DFT results

compound  symmetry  case  method  Sommerfeld coefficient γ [mJ/(mol K²)]
TiCoPt2Al2  Pm  -  PBEsol+DMFT  13.236
hexagonal CaNi2Ga  P6_3/mmc  -  PBEsol+DMFT  7.644
orthorhombic Co2PtTiGe  Amm2  under 6 GPa  PBEsol+DMFT  46.850
tetragonal TiNb2Mn3  P4/mmm  -  PBEsol+DMFT  20.538
tetragonal TiMoWAl  P4mm  -  PBEsol+DMFT  5.848
CoNi2Cu2  P-3m1  (10-10) surface, 8.6 Å film  PBEsol+DMFT  76.80
cubic CoV  Pm-3m  -  PBEsol+DMFT  29.22
SrFeIrP2  I-4m2  -  PBEsol+DMFT  5.885